Computed values

Zr<sub>5</sub>Ga<sub>3</sub>O (P6<sub>3</sub>/mcm); r²SCAN; G: 81.7 GPa; elastic modulus (E): 204 GPa; Poisson's coefficient ν: 0.25; volumetric mass density: 7.08 g/cc; bulk modulus: 135 GPa; universal elastic anisotropy index: 0.04
Sc<sub>3</sub>Tl<sub>2</sub>InTe<sub>6</sub> (C2/m); PBEsol (remark: without LO-TO splitting); highest Γ-point phonon frequency: 235 cm^-1
Li<sub>4</sub>LaCu<sub>3</sub>F<sub>12</sub> (Im-3); r²SCAN; magnetization: 0.11 T; degree of spin polarisation at the Fermi energy: -100 %
Nb5Ga3 (I4/mcm); r²SCAN; DOS at E<sub>F</sub>: 0.52 per eV per atom
an amorphous solid of 27.4% PbO, 3.9% Bi2O3, 68.7% SiO2 by moles; r2SCAN+rVV10 (remark: a learned potential made the glass; this method failed its lab check; its conductivities tend to be low); Allen-Feldman thermal conductivity at 100 K: 0.278 W/(m K); Allen-Feldman thermal conductivity at 150 K: 0.369 W/(m K); Allen-Feldman thermal conductivity at 200 K: 0.434 W/(m K); Allen-Feldman thermal conductivity at 250 K: 0.483 W/(m K); Allen-Feldman thermal conductivity at 400 K: 0.572 W/(m K); Allen-Feldman thermal conductivity at 500 K: 0.605 W/(m K)
molysite (FeCl3) (R-3), at 600 K; r2SCAN+U+rVV10; median mean free path of heat-carrying phonons: 9.0 nm; κ-weighted median phonon speed: 2.3 km/s; median relaxation time τ of the heat carriers: 3.4 ps
Ir(110) (Fm-3m)/Bi<sub>2</sub>Te<sub>3</sub>(0001) (R-3m); r2SCAN+rVV10; shortest interatomic distance across the interface: 2.61 Å; potential step due to the interface dipole: 0.502 eV
perovskite TlCrO<sub>3</sub>; r2SCAN+U+rVV10; calculated minimum direct band gap: 0.69 eV
tetragonal NdNi₂Si₂ (I4/mmm, no. 139); r²SCAN; reflectance at 450 nm: 38 %; reflectance at 550 nm: 32 %; reflectance at 633 nm: 44 %; reflectance at 650 nm: 46 %
Pd<sub>5</sub>Cu<sub>3</sub> (Fmmm); r²SCAN; reflectance at 450 nm: 59 %; reflectance at 550 nm: 65 %; reflectance at 633 nm: 68 %; reflectance at 650 nm: 68 %
Sc<sub>6</sub>GaN<sub>7</sub> (Immm); PBEsol; calculated band gap: 0.17 eV
ScIn<sub>2</sub>Ga<sub>2</sub>N<sub>5</sub> (Imm2); HSE06; calculated band gap: 1.86 eV
BaLaRh4 (F-43m), (111) surface, ending in half a plane of Rh over Ba and, on the other side, ending in half a plane of Rh over La; r²SCAN; average surface energy of the two slab faces: 1.20 J/m2; mean surface stress (f<sub>xx</sub> + f<sub>yy</sub>)/2 (tension positive): 2.7 N/m
Ag3AsO4 (C2/c); r2SCAN shifted to the HSE06 gap; long-wavelength index of refraction: 2.15; high-frequency relative permittivity: 4.62; refractive index at 589 nm: 2.34; Δn(λ → ∞): 0.058; refractive-index anisotropy at 589 nm: 0.118; direct optical absorption onset E<sub>onset</sub> at 1 μm⁻¹: 2.02 eV
MnCo (P4/mmm), double counting: fixed, bands: pbesol, kelvin: 600; PBEsol+DMFT at 600 K with a fixed double counting; share of the density of states projected onto magnetic ions at the poorer gap edge in dynamical mean-field theory (0 if there is no gap or a wide band sets it): 0.00 %
Li3AlMo2O6(AsO4)2 (P-1); r²SCAN; static dielectric constant: 15.1
cubic perovskite BaSiO3 (Pm-3m); PBEsol (remark: doubtful); hole eff. mass (directional harmonic avg.): 0.902 m_0
Li2Pb3Se4 (C2/m); r2SCAN shifted to the HSE06 gap + spin-orbit coupling; calculated onset–gap separation (E<sub>onset</sub> − E<sub>gap</sub>): 0.13 eV; direct optical absorption onset E<sub>onset</sub> at 10 μm⁻¹: 1.61 eV; direct contribution to the absorption coefficient at 589 nm: 27 per μm; ideal solar conversion efficiency of a 0.5 micron thick PV cell without phonon-assisted absorption: 30.0 %
Sr<sub>2</sub>Pd<sub>4</sub>Sn<sub>3</sub>As (P-4m2), Ni-for-Pd substitution (site 3 of 3), on 1 of 16 sublattice sites; BEEF-vdW; density of states within about 0.4 eV of the Fermi energy: 0.499 states/eV per atom
wolframite-type GaTaO4 (P2/c); r²SCAN; number of 2p electrons per oxygen atom in filled states: 4.9; oxygen 2p band centre (filled states only, valence band top at zero): -2.33 eV
Na2NiVF7 (Imma); HSE06; calculated band gap: 3.64 eV
AlN, Li–Ca defect pair (Li<sub>Al</sub>–Ca<sub>Al</sub>); HSE06 (remark: the host may rearrange around Ca_Al–Li_Al(+2)); complex binding energy (Fermi energy at the valence band edge, energy released on pairing): 0.93 eV
ZrRhIn (Pnma); r²SCAN; bare Drude plasma energy: 3.07 eV; minimum Drude plasma frequency over polarization directions: 2.60 eV; energy of the lowest-lying plasmon: 13.93 eV; solar absorptance α<sub>s</sub> (opaque): 43 %; T<sub>lum</sub> (film thickness 10 nm): 22 %; hyperbolic bandwidth: 0.00 eV
TaPd<sub>3</sub>/Si(110) metal-semiconductor junction; r²SCAN; interfacial energy γ: 0.12 J/m2
Ti<sub>2</sub>AlN(0001) (P6<sub>3</sub>/mmc)/GaTe(20-1) (C2/m); r2SCAN+rVV10 (remark: this method failed a lab check: work of separation); work of interfacial separation: 2.13 J/m2
BaLa<sub>7</sub>Mg<sub>5</sub>Nb<sub>3</sub>O<sub>24</sub> (P1); r²SCAN; E<sub>hull</sub>: 14 meV atom⁻¹; cohesion energy: 6.52 eV/atom; volumetric mass density: 6.17 g/cc
hexagonal Y₃AgSnS₇ (P6₃, no. 173); r²SCAN; Pugh's ratio B/G: 2.29; speed of longitudinal sound waves: 4.48 km/s; transverse speed of sound: 2.36 km/s; v<sub>m</sub>: 2.64 km/s; Debye characteristic temperature: 282 K; amorphous limit of the lattice thermal conductivity: 0.66 W/(m K)
CaScSb (P4/nmm); r2SCAN+rVV10; number of 3d electrons per scandium atom in filled states: 2.0; centre of gravity of the occupied Sc 3d states with respect to the Fermi energy: -1.12 eV; number of 5s electrons per antimony atom in filled states: 1.7; centre of gravity of the occupied Sb 5s states with respect to the Fermi energy: -9.66 eV; number of 5p electrons per antimony atom in filled states: 4.5; centre of gravity of the occupied Sb 5p states with respect to the Fermi energy: -2.85 eV
Tl<sub>2</sub>SrPb<sub>2</sub>Se<sub>4</sub> (C2/m), keeping the Cs<sub>2</sub>SrPb<sub>2</sub>Se<sub>4</sub> lattice; HSE06; lowest optical-branch frequency at the BZ center (negative for an imaginary mode): 15.66 cm^-1
Pt<sub>8</sub>Zn<sub>4</sub>Si<sub>3</sub>Ge (Cm); r²SCAN; avg. distance from Si to its 6 NNs: 2.432 Å; avg. distance from Ge to its 6 NNs: 2.511 Å
Rb2Tl2GeO4 (P21/m); r2SCAN+rVV10; electron effective mass m*: 0.86 m_0
Y<sub>3</sub>Si<sub>2</sub> (P4/mbm), neutral He interstitial, supercell of 30 atoms, under yttrium-rich conditions; mBEEF (remark: doubtful: it includes the strain energy of another functional's geometry); E<sub>f</sub>: 1.94 eV